First-principles data

compound & symmetry & system & experiment & theory & remark & result \\
\hline
Th5Pb4 & P6_3/mcm, hexagonal & - & - & DFT-r2SCAN & - & bare intraband plasma frequency ħω_p 2.74 eV; lowest unscreened intraband plasma energy over electric-field directions 1.97 eV; lowest plasmon frequency 14.32 eV; solar energy absorption of an opaque layer 42 %; visible light transmission (VLT) through a 10 nm film 20 %; hyperbolic bandwidth 0.00 eV \\
FeCo2Zn & Fm-3m, cubic & - & - & DFT-PBEsol & without LO-TO splitting & maximum zone-center phonon frequency (no LO-TO splitting) 275 1/cm \\
AlBNP & Pmm2, orthorhombic & under biaxial strain of -1% in the (010) plane & - & DFT-HSE06 & - & N(E) within ~0.2 eV of E_F 0.137 states/eV per atom; strain energy per atom 2.117 meV per atom; direction-averaged in-plane stress σ_ip (positive for tension) -2.632 GPa \\
BaAu2GeSe2S2 & C2, monoclinic & - & - & DFT-HSE06 & - & electronic part of the relative permittivity (ε_el) 6.33; refractive index n 2.52; birefringence Δn 0.274; normal-incidence reflectivity from ε_∞ 0.186; electronic polarizability α_e 31.8 Å³ per formula unit \\
CsGeO6Cl & P312, trigonal & - & - & DFT (LDA) & - & cell volume per atom 14.1 Å^3/atom \\
Tl2ZrBr5F & I4mm, tetragonal & - & - & r2SCAN+rVV10 & - & DOS effective mass m_d* of the conduction band 1.8 m_e; CB effective density of states at 300 K 6e+19 per cm³; energy of the next conduction band above the lowest one 0.61 eV; valence-band hole effective mass 1.0 m_e; hole DOS mass m_dh 3.0 m_e; VB effective density of states at 300 K 1.3e+20 per cm³ \\
hexagonal WC & P-6m2 & - & bulk modulus 384 GPa (WC-type (Bh), given as compressive modulus) & r2SCANh & - & bulk elastic modulus 418 GPa \\
Au5Zn2Ga2 & C2/m, monoclinic & - & - & DFT-r2SCAN & - & real permittivity ε′ at 633 nm -14; ε″(633 nm) 19 \\